DFT results

r2SCAN+U gives the uranium oxide U6O11 (space group Cm) an electron effective mass me* along the b direction of 3.4 m0, an electron effective mass in a direction tilted 19 degrees from the a axis of 14 m0 and a me* at 19° from the ab-plane normal of 20 m0.
r2SCAN+rVV10 gives the 121Sb Mössbauer spectrum of Sr6BiSb2I3 (space group C2/m) an antimony isomer shift referenced to InSb of 1.53 mm/s, a Mössbauer quadrupole coupling of antimony of -2.50 mm/s, an EFG Vzz (Sb) of 5.71 ×10²¹ V/m² and a η of the EFG at Sb of 0.00.
r2SCAN+rVV10 with HSE06 band edges gives the TiN(100)/MgO2H2(0001) interface (remark: this method failed a lab check: a barrier's change between two metals on one substrate) a Schottky barrier to the conduction band of 2.47 eV and a Schottky barrier to the valence band of 4.08 eV.
r2SCAN with HSE06 band edges gives AlAs(110) covered by Cr (remark: this method failed a lab check: a barrier's change between two contacts on one III–V crystal; this method failed a lab check: a barrier's change between two nitrides or other such compounds on Si or Ge) a Schottky barrier to the conduction band of 0.341 eV and a Schottky barrier to the valence band of 1.65 eV.